Task: estimate the r2SCAN with HSE06 band edges result for a S monovacancy in tetragonal CdBeS$_2$ (I-42d) (in the growth that favours it most).
Answer: formation energy with Fermi level in mid gap 1.51 eV

Q: What does r2SCAN with HSE06 band edges give for antisite Mg on the Si sublattice in tetragonal Ag$_2$MgSiS$_4$ (I-4) (in the growth that favours it most)?
A: The formation energy with Fermi level in mid gap is 1.66 eV.

Q: What does r2SCAN with HSE06 band edges give for a N dopant on an O site in orthorhombic As$_2$O$_5$ (P2$_1$2$_1$2$_1$) (site 4a at 0.21 0.22 0.25, in equilibrium with the phases into which the crystal would decompose)?
A: The formation energy with Fermi level in mid gap is 4.21 eV.

Task: estimate the r2SCAN with HSE06 band edges result for H at an interstitial site in tetragonal Cu$_2$ZnSnSe$_4$ (I-42m) (in the growth that favours it most).
Answer: formation energy with Fermi level in mid gap 1.49 eV

Task: estimate the r2SCAN+rVV10 with HSE06 band edges result for a native S interstitial in orthorhombic Ba$_5$Se$_4$S (Immm) (in the growth that favours it most) (remark: further charges may be stable).
Answer: formation energy with Fermi level in mid gap 1.09 eV

Task: estimate the r2SCAN with HSE06 band edges result for antisite Pd on the Na sublattice in orthorhombic Na$_2$PdO$_2$ (Immm) (in the growth that favours it most).
Answer: formation energy with Fermi level in mid gap 1.10 eV

Task: estimate the r2SCAN+rVV10 with HSE06 band edges result for a Br dopant on a Se site in cubic Tl$_3$VSe$_4$ (I-43m) (in the growth that favours it most).
Answer: formation energy with Fermi level in mid gap 0.64 eV

Task: estimate the r2SCAN with HSE06 band edges result for a Zr monovacancy in monoclinic Sr$_2$Zr$_3$O$_8$ (C2/m) (site 4h at 0 0.26 0.5, in the growth that favours it most) (remark: further charges may be stable).
Answer: formation energy with Fermi level in mid gap 3.19 eV